Crystal & Symmetry & Theory & Remark & Result \\
\hline
rhombohedral PbGe8C & R3m, no. 160 & r2SCAN & - & unit cell volume (hexagonal axes, Z = 3) 667.8 Å³; volume per atom 22.26 Å³ \\
tetragonal PZT 50/50 & P4mm, no. 99 & SevenNet-l3i5+D3(BJ) (machine-learned potential) & - & volume of the unit cell (10 atoms) 138.0 Å³ \\
BaAl3Ge2 & C2/m & r2SCAN & - & unit cell volume 563.5 Å³; number of formula units Z 4 \\
La4Ni3Ge12 & Pmm2 & r2SCAN & - & cell volume 384.6 Å³; number of atoms in the cell 19 \\
tetragonal Pb2HfNbO6 (lead hafnium niobium oxide) & P4/mmm, no. 123 & r2SCAN & - & conventional cell volume (10 atoms) 136.8 Å³ \\
cubic potassium tantalum oxide & - & r2SCAN & - & volume of the conventional unit cell (5 atoms) 63.80 Å³ \\
tetragonal Cu9In11Se20 (copper indium selenide) & I-4, no. 82 & r2SCAN+rVV10 & - & conventional cell volume (80 atoms) 2001 Å³ \\
tetragonal CaRhPtSi2 (calcium rhodium platinum silicide) & I-4m2, no. 119 & PBEsol & - & cell volume (10 atoms) 165.4 Å³; volume per atom 16.54 Å³ \\
cubic iron & P4_132, no. 213 & SevenNet-l3i5 (machine-learned potential) & - & cell volume 212.4 Å³; number of atoms in the cell 20 \\
orthorhombic manganese dioxide & Pbca, no. 61 & r2SCAN & - & volume of the conventional unit cell 229.2 Å³; number of formula units Z 8 \\
Ba2CuAgO8 & P1 & LDA+U & doubtful: it relaxed to a cell whose proportions differ from the given one's by over 8% & cell volume V 169.7 Å³; number of formula units Z 1; volume per atom 14.14 Å³ \\
tetragonal intermetallic Zr8Mo & I4/mmm, no. 139 & SevenNet-l3i5 (machine-learned potential) & doubtful: it relaxed to a cell whose proportions differ from the given one's by over 8% & volume of the unit cell (18 atoms) 408.0 Å³; volume per atom 22.66 Å³ \\